Formula; Symmetry; Case; Functional; Energy relative to the Cmcm structure [meV/atom]
YGe; P63/mmc; started as wurtzite; PET-OMAD-S (machine-learned potential); 672.7